Calculated properties

[r2SCAN] LaNi₃CuAl (space group P2/m) (remark: metallic, and in good metals electrons carry most of the heat): Pugh ratio (K/G) = 2.46, speed of sound (longitudinal) = 5.06 km s⁻¹, S-wave velocity VS = 2.59 km s⁻¹, mean sound velocity vm = 2.91 km s⁻¹, Debye temperature θD = 350 K, amorphous limit of the lattice thermal conductivity = 0.94 W m⁻¹ K⁻¹
[r2SCAN] Al₃Si₂O₇(OH)₃ (space group P-1): Pugh ratio (K/G) = 1.49, speed of sound (longitudinal) = 8.99 km s⁻¹, S-wave velocity VS = 5.35 km s⁻¹, mean sound velocity vm = 5.93 km s⁻¹, Debye temperature θD = 862 K, amorphous limit of the lattice thermal conductivity = 2.6 W m⁻¹ K⁻¹
[r2SCAN] LaPdPt2Ga2 (space group P-3m1) (remark: metallic, and in good metals electrons carry most of the heat): Pugh ratio (K/G) = 3.19, speed of sound (longitudinal) = 3.97 km s⁻¹, S-wave velocity VS = 1.87 km s⁻¹, mean sound velocity vm = 2.10 km s⁻¹, Debye temperature θD = 235 K, amorphous limit of the lattice thermal conductivity = 0.61 W m⁻¹ K⁻¹
[r2SCAN] Sc4PdAgGa2 (space group R-3m) (remark: metallic, and in good metals electrons carry most of the heat): Pugh ratio (K/G) = 2.95, speed of sound (longitudinal) = 4.86 km s⁻¹, S-wave velocity VS = 2.35 km s⁻¹, mean sound velocity vm = 2.64 km s⁻¹, Debye temperature θD = 295 K, amorphous limit of the lattice thermal conductivity = 0.75 W m⁻¹ K⁻¹
[r2SCAN] BaCu₄S₄ (space group I4/m) (remark: metallic, and in good metals electrons carry most of the heat): Pugh ratio (K/G) = 2.88, speed of sound (longitudinal) = 4.72 km s⁻¹, S-wave velocity VS = 2.30 km s⁻¹, mean sound velocity vm = 2.58 km s⁻¹, Debye temperature θD = 289 K, amorphous limit of the lattice thermal conductivity = 0.73 W m⁻¹ K⁻¹
[r2SCAN] ScNi₅Ga₇ (space group Imm2) (remark: metallic, and in good metals electrons carry most of the heat): Pugh ratio (K/G) = 2.00, speed of sound (longitudinal) = 5.49 km s⁻¹, S-wave velocity VS = 3.01 km s⁻¹, mean sound velocity vm = 3.35 km s⁻¹, Debye temperature θD = 420 K, amorphous limit of the lattice thermal conductivity = 1.1 W m⁻¹ K⁻¹
[r2SCAN] Ba₃B₆O₁₁(OH)₂ (space group Pc): Pugh ratio (K/G) = 2.18, speed of sound (longitudinal) = 5.62 km s⁻¹, S-wave velocity VS = 3.00 km s⁻¹, mean sound velocity vm = 3.35 km s⁻¹, Debye temperature θD = 441 K, amorphous limit of the lattice thermal conductivity = 1.3 W m⁻¹ K⁻¹
[r2SCAN+U] Zn₂MnF₆ (space group R3): Pugh ratio (K/G) = 2.35, speed of sound (longitudinal) = 4.63 km s⁻¹, S-wave velocity VS = 2.41 km s⁻¹, mean sound velocity vm = 2.70 km s⁻¹, Debye temperature θD = 343 K, amorphous limit of the lattice thermal conductivity = 0.96 W m⁻¹ K⁻¹
[r2SCAN] molybdic oxide (MoO₃) (space group P6/mmm): Pugh ratio (K/G) = 1.58, speed of sound (longitudinal) = 9.00 km s⁻¹, S-wave velocity VS = 5.27 km s⁻¹, mean sound velocity vm = 5.84 km s⁻¹, Debye temperature θD = 707 K, amorphous limit of the lattice thermal conductivity = 1.8 W m⁻¹ K⁻¹; vs lab value: MoO3 (Pnma): Debye temperature 340 K (calorimetric, specific heat)
[r2SCAN] Ca6IrAu (space group P-31c) (remark: metallic, and in good metals electrons carry most of the heat): Pugh ratio (K/G) = 2.12, speed of sound (longitudinal) = 3.26 km s⁻¹, S-wave velocity VS = 1.76 km s⁻¹, mean sound velocity vm = 1.96 km s⁻¹, Debye temperature θD = 178 K, amorphous limit of the lattice thermal conductivity = 0.35 W m⁻¹ K⁻¹
[r2SCAN+U] Ca₂MnTaO₆ (space group P2₁/m): Pugh ratio (K/G) = 1.87, speed of sound (longitudinal) = 6.86 km s⁻¹, S-wave velocity VS = 3.84 km s⁻¹, mean sound velocity vm = 4.27 km s⁻¹, Debye temperature θD = 559 K, amorphous limit of the lattice thermal conductivity = 1.6 W m⁻¹ K⁻¹
[r2SCAN] Sr₃Ag₄Ge₄ (space group Immm) (remark: metallic, and in good metals electrons carry most of the heat): Pugh ratio (K/G) = 2.09, speed of sound (longitudinal) = 3.90 km s⁻¹, S-wave velocity VS = 2.11 km s⁻¹, mean sound velocity vm = 2.35 km s⁻¹, Debye temperature θD = 243 K, amorphous limit of the lattice thermal conductivity = 0.55 W m⁻¹ K⁻¹